| Compound | Symmetry | Method | Remark | Result |
|---|---|---|---|---|
| AuAgTe | No. 12 | HSE06 with spin–orbit coupling | - | undoped electrical conductivity over relaxation time along the third principal axis at 300 K 65 ×10¹⁸ per Ω m s; undoped electrical conductivity over relaxation time along the third principal axis at 600 K 66 ×10¹⁸ per Ω m s; undoped electrical conductivity over relaxation time along the third principal axis at 900 K 68 ×10¹⁸ per Ω m s |
| Re4Si7 | No. 8 | HSE06 with spin–orbit coupling | - | intrinsic electrical conductivity divided by the relaxation time at 300 K 0.012 ×10¹⁸ per Ω m s; intrinsic electrical conductivity divided by the relaxation time at 600 K 0.42 ×10¹⁸ per Ω m s; intrinsic electrical conductivity divided by the relaxation time at 900 K 1.8 ×10¹⁸ per Ω m s |
| TiAg2TeO6 | No. 146 | r2SCAN with spin–orbit coupling | The undoped crystal's own electrons and holes change the coefficient by 10 μV/K or more up to 10¹⁸ per cm³ at 900 K, and the second set's often at heavier doping and lower temperature too. Those values hang on the gap, and on giving electrons and holes the same relaxation time. r2SCAN usually makes a gap too narrow. HSE06 gives these bands a gap of 2.41 eV | intrinsic electrical conductivity divided by the relaxation time at 900 K 0.0073 ×10¹⁸ per Ω m s |
| SnZnCu2Se3S | No. 8 | r2SCAN with spin–orbit coupling | The undoped crystal's own electrons and holes change the coefficient by 10 μV/K or more up to 10¹⁹ per cm³ at 300 K, up to 10²⁰ at 600 K and up to 10²⁰ at 900 K, and the second set's often at heavier doping and lower temperature too. Those values, of which some even have their sign reversed, hang on the gap, and on giving electrons and holes the same relaxation time. r2SCAN usually makes a gap too narrow. HSE06 gives these bands a gap of 0.68 eV | intrinsic electrical conductivity divided by the relaxation time at 300 K 0.37 ×10¹⁸ per Ω m s; intrinsic electrical conductivity divided by the relaxation time at 600 K 1.3 ×10¹⁸ per Ω m s; intrinsic electrical conductivity divided by the relaxation time at 900 K 3.1 ×10¹⁸ per Ω m s |
| BaMg2Bi2 | P-3m1 | HSE06 with spin–orbit coupling | - | intrinsic electrical conductivity in the a direction divided by the relaxation time at 300 K 5.1e-05 ×10¹⁸ per Ω m s; intrinsic electrical conductivity in the a direction divided by the relaxation time at 600 K 0.032 ×10¹⁸ per Ω m s; intrinsic electrical conductivity in the a direction divided by the relaxation time at 900 K 0.38 ×10¹⁸ per Ω m s; ratio of c-axis electrical conductivity to relaxation time at 600 K without doping 0.017 ×10¹⁸ per Ω m s; ratio of c-axis electrical conductivity to relaxation time at 900 K without doping 0.19 ×10¹⁸ per Ω m s |
| AlZr3C2 MAX phase | No. 194 | HSE06 with spin–orbit coupling | - | intrinsic electrical conductivity in the a direction divided by the relaxation time at 300 K 350 ×10¹⁸ per Ω m s; intrinsic electrical conductivity in the a direction divided by the relaxation time at 600 K 350 ×10¹⁸ per Ω m s; intrinsic electrical conductivity in the a direction divided by the relaxation time at 900 K 360 ×10¹⁸ per Ω m s |
| ordered BaTe0.2Se0.8 | No. 71 | r2SCAN with spin–orbit coupling | - | intrinsic electrical conductivity divided by the relaxation time at 900 K 4e-05 ×10¹⁸ per Ω m s |
| RhF3 | No. 167 | r2SCAN with spin–orbit coupling | The undoped crystal's own electrons and holes change the coefficient by 10 μV/K or more up to 10¹⁸ per cm³ at 900 K, and the second set's often at heavier doping and lower temperature too. Those values hang on the gap, and on giving electrons and holes the same relaxation time. r2SCAN usually makes a gap too narrow. HSE06 gives these bands a gap of 3.12 eV | intrinsic electrical conductivity in the a direction divided by the relaxation time at 900 K 0.0048 ×10¹⁸ per Ω m s; ratio of c-axis electrical conductivity to relaxation time at 900 K without doping 0.0048 ×10¹⁸ per Ω m s |